First-principles data

## F6 Li1 Rh1 Zn1 (#102)
r²SCAN results
formation energy from the elements: -2.40 eV per atom

## (11-20)-oriented In1 Pd3 Tm2 surface (#164)
r²SCAN results
remark: on (11−20), with the saddle 0.72 eV below the gas
activation barrier Ea for dissociative adsorption of H2S(g) calculated with the r2SCAN functional: 0.00 eV

## Al4 Ga3 Sn1 Sr2 (#115)
r²SCAN results
CIE L*: 81
a* (CIELAB colour): 1
color parameter b*: -3
CIELAB chroma C*: 3

## (311)-oriented N4 S1 Sr8 surface (#216), terminated by half a layer of Sr, with N, 2 Sr, Sr and Sr beneath, from the bulk band edges
r²SCAN+rVV10 results
surface IP: 2.50 eV